revTPSS run on YGa in Cmcm finished: magnetic moment = 0.00 μB per formula unit
TM run on AlB4Mn3 in Pmmm, No. 47 (remark: other calculations of this phase find no net moment) finished: M_tot per f.u. = 2.22 Bohr magnetons